Calculated properties

We ran r2SCAN+rVV10 with HSE06 band edges on the F$\bar{4}$3m ZnSe (110)/C2/c V$_2$Se$_9$ (110) interface and found that its valence offset (film less substrate) is -0.0640 eV and its conduction offset (film less substrate) is 0.744 eV.